Computed values

## ordered Hg0.25Cd0.75Te (space group P-4m2)
r²SCAN+rVV10 results
m* of holes parallel to the (001) plane: 0.55 m0
c-axis hole mass mh,c: 0.59 m0

## Li4Hg3Sb (space group Im-3m)
r²SCAN+rVV10 results
first-step magnesium uptake by weight of starting material: 1.3 %